Crystal & Symmetry & Method & Heat capacity C$_v$ at 50 K [J/(mol K)] & Heat capacity C$_v$ at 100 K [J/(mol K)] & Heat capacity C$_v$ at 200 K [J/(mol K)] & Heat capacity C$_v$ at 298 K [J/(mol K)] & Heat capacity C$_v$ at 600 K [J/(mol K)] & Heat capacity C$_v$ at 1000 K [J/(mol K)] \\
\hline
LiO3 & Imm2 & r2SCAN & 11.2 & 35.6 & 61.6 & 74.0 & 90.0 & 95.6 \\
Cs2MnF5 & P4/mmm & r²SCAN+U & 65.6 & 112.8 & 158.4 & 176.8 & 192.8 & 196.8 \\
NZP-type CsHf$_2$P$_3$O$_{12}$ & - & r2SCAN & 63 & 140 & 239 & 301 & 389 & 425 \\
Sm$_3$SbO$_7$ & Cmcm, No. 63 & r2SCAN & 41 & 98 & 177 & 218 & 257 & 267 \\
TaSrO$_3$ & Pnma, No. 62 & r2SCAN & 22.5 & 51.0 & 84.5 & 101.0 & 117.5 & 122.0 \\
ZrBaGe$_2$O$_7$ & C2, No. 5 & r2SCAN & 36 & 94 & 167 & 207 & 252 & 265 \\
ScY$_3$S$_6$ & R$\bar{3}$, No. 148 & r2SCAN & 52 & 133 & 206 & 228 & 244 & 247 \\
Hf$_2$NiS$_4$ & Cm, No. 8 & r2SCAN & 37.1 & 87.5 & 139.3 & 156.8 & 170.1 & 172.9 \\
NaZn(CO$_3$)(OH) & Pc, No. 7 & r2SCAN & 27.2 & 64.8 & 103.2 & 125.6 & 162.4 & 180.0 \\
Cu3Au-type Rh$_3$Hf & - & r2SCAN & 28.4 & 67.6 & 90.0 & 95.2 & 98.4 & 99.2 \\
SrZnMnP$_2$O$_8$ & P$\bar{1}$, No. 2 & r²SCAN+U & 42 & 104 & 179 & 224 & 286 & 308 \\
Cu5O2(PO4)2 & P-1 & r2SCAN & 54 & 131 & 236 & 298 & 377 & 405 \\
AlFeSm$_3$S$_7$ & P6$_3$, No. 173 & r2SCAN & 73 & 163 & 245 & 271 & 292 & 296 \\
Pd$_3$SrO$_4$ & Pm$\bar{3}$n, No. 223 & r2SCAN & 24.8 & 70.4 & 131.2 & 160.8 & 188.0 & 195.2 \\
W$_3$Lu$_2$Ba$_6$O$_{18}$ & R$\bar{3}$m, No. 166 & r2SCAN & 151 & 319 & 499 & 589 & 682 & 708 \\
YAsTe & Pnma & r²SCAN+rVV10 & 27.0 & 54.6 & 68.7 & 72.0 & 74.1 & 74.7 \\